Ba6PN2 in C2/m, No. 12 by r²SCAN+rVV10 => interlayer spacing in the crystal 7.75 Å, shortest interlayer contact 5.11 Å
V6W3Mo in P21/m by r2SCAN => electronic density of states N(E_F) with SO coupling 0.90 per eV per atom